Calculated properties

r2SCAN+rVV10 and r2SCAN gives MgCdGe2As4 in I-4 (remark: signs depend on the cell's orientation) a piezo coefficient d14 of 2.0 pC/N, a piezo coefficient d15 of 0.8 pC/N, a piezo coefficient d31 of 1.1 pC/N and a piezo coefficient d36 of -0.3 pC/N.
r2SCAN gives ZnS (zinc sulfide) in P3m1 (remark: signs depend on the cell's orientation) a piezo coefficient d15 of -2.0 pC/N, a piezo coefficient d22 of -0.8 pC/N, a piezo coefficient d31 of -0.8 pC/N and a piezo coefficient d33 of 1.6 pC/N.
r2SCAN+rVV10 and r2SCAN predicts that Zn2TeSe in I-42d (remark: signs depend on the cell's orientation) has a piezo coefficient d14 of 0.4 pC/N and a piezo coefficient d36 of 0.6 pC/N.
r2SCAN predicts that AgBiW2O8 in I-4 (remark: signs depend on the cell's orientation) has a piezo coefficient d14 of -16.1 pC/N, a piezo coefficient d15 of -11.6 pC/N, a piezo coefficient d31 of 13.2 pC/N and a piezo coefficient d36 of -0.8 pC/N.
r2SCAN gives RbCa(CO3)F (rubidium calcium carbonate fluoride) in P-62m (remark: signs depend on the cell's orientation) a piezo coefficient d11 of -1.1 pC/N.
r2SCAN+rVV10 and r2SCAN predicts that Ag2In2Te3S in C2 (remark: signs depend on the cell's orientation) has a piezo coefficient d34 of 5.9 pC/N and a piezo coefficient d36 of 4.3 pC/N.
r2SCAN and HSE06 predicts that Ag2MnGeS4 in I-4 (remark: signs depend on the cell's orientation) has a piezo coefficient d14 of 18.4 pC/N, a piezo coefficient d15 of -2.2 pC/N, a piezo coefficient d31 of -1.3 pC/N and a piezo coefficient d36 of 5.1 pC/N.
r2SCAN+U and HSE06 predicts that BaLaBiNiO6 in P1 (remark: signs depend on the cell's orientation) has a piezo coefficient d31 of -1.7 pC/N, a piezo coefficient d32 of 2.1 pC/N, a piezo coefficient d33 of -0.9 pC/N, a piezo coefficient d34 of 2.7 pC/N, a piezo coefficient d35 of -4.3 pC/N and a piezo coefficient d36 of -0.5 pC/N.
r2SCAN predicts that CoSi3P3 in P21 (remark: signs depend on the cell's orientation) has a piezo coefficient d34 of -0.3 pC/N and a piezo coefficient d36 of -0.8 pC/N.
r2SCAN predicts that HfZrON2 in I4mm (remark: signs depend on the cell's orientation) has a piezo coefficient d15 of 0.4 pC/N, a piezo coefficient d31 of 0.0 pC/N and a piezo coefficient d33 of 0.2 pC/N.
r2SCAN gives LaTaN3 in Cm (remark: signs depend on the cell's orientation) a piezo coefficient d31 of -14.4 pC/N, a piezo coefficient d32 of 8.0 pC/N, a piezo coefficient d33 of 0.7 pC/N and a piezo coefficient d35 of 40.5 pC/N.
r2SCAN predicts that MgZn3O4 in Pmn21 (remark: signs depend on the cell's orientation) has a piezo coefficient d15 of 11.5 pC/N, a piezo coefficient d24 of 11.5 pC/N, a piezo coefficient d31 of 6.2 pC/N, a piezo coefficient d32 of 6.2 pC/N and a piezo coefficient d33 of -13.1 pC/N.
r2SCAN+rVV10 and r2SCAN predicts that K3MoO(SH)S3 in Pmn21 (remark: signs depend on the cell's orientation) has a piezo coefficient d15 of 6.0 pC/N, a piezo coefficient d24 of 0.0 pC/N, a piezo coefficient d31 of 2.7 pC/N, a piezo coefficient d32 of 1.4 pC/N and a piezo coefficient d33 of -1.1 pC/N.
r2SCAN gives half-Heusler titanium nickel tin in F-43m (remark: signs depend on the cell's orientation) a piezo coefficient d14 of -10.4 pC/N.
r2SCAN and HSE06 predicts that AgTiMoO6 in P1 (remark: signs depend on the cell's orientation) has a piezo coefficient d21 of 0.8 pC/N, a piezo coefficient d22 of 2.8 pC/N, a piezo coefficient d23 of -2.4 pC/N, a piezo coefficient d24 of 1.3 pC/N, a piezo coefficient d25 of -3.6 pC/N and a piezo coefficient d26 of -4.9 pC/N.
r2SCAN+rVV10 and r2SCAN predicts that CuZn2AlTe4 in I-42m (remark: signs depend on the cell's orientation) has a piezo coefficient d14 of -0.9 pC/N and a piezo coefficient d36 of -1.0 pC/N.
r2SCAN gives Y4C3 in I-43d (remark: signs depend on the cell's orientation) a piezo coefficient d14 of 101 pC/N.
r2SCAN gives Ag2CdSiSe2S2 in C2 (remark: signs depend on the cell's orientation) a piezo coefficient d14 of -6.8 pC/N, a piezo coefficient d16 of 9.6 pC/N, a piezo coefficient d21 of 5.6 pC/N, a piezo coefficient d22 of 0.2 pC/N, a piezo coefficient d23 of -6.1 pC/N and a piezo coefficient d25 of -8.4 pC/N.
r2SCAN predicts that La2Be2GeO7 in P-421m (remark: signs depend on the cell's orientation) has a piezo coefficient d14 of 2.2 pC/N and a piezo coefficient d36 of 2.5 pC/N.
r2SCAN and PBEsol+U gives Er3BeCrS7 in P63 (remark: signs depend on the cell's orientation) a piezo coefficient d14 of 0.0 pC/N, a piezo coefficient d15 of 5.7 pC/N, a piezo coefficient d31 of 0.4 pC/N and a piezo coefficient d33 of -5.5 pC/N.
r2SCAN gives Zn2GeO4 in P4122 (remark: signs depend on the cell's orientation) a piezo coefficient d14 of 0.1 pC/N.
r2SCAN gives Ag2TeS3 in Cc (remark: signs depend on the cell's orientation) a piezo coefficient d11 of -0.7 pC/N, a piezo coefficient d12 of 5.0 pC/N, a piezo coefficient d13 of -17.1 pC/N, a piezo coefficient d15 of 46.9 pC/N, a piezo coefficient d24 of 15.2 pC/N and a piezo coefficient d26 of 1.5 pC/N.
r2SCAN and HSE06 gives Eu2GeS4 in P21 (remark: signs depend on the cell's orientation) a piezo coefficient d14 of 0.2 pC/N, a piezo coefficient d16 of -3.1 pC/N, a piezo coefficient d21 of 2.3 pC/N, a piezo coefficient d22 of -13.9 pC/N, a piezo coefficient d23 of 3.5 pC/N and a piezo coefficient d25 of 1.0 pC/N.